Task: estimate the optB88-vdW result for Ga6N4PAs (P3m1).
Answer: cell volume 182.0 Å³ and number of formula units Z 1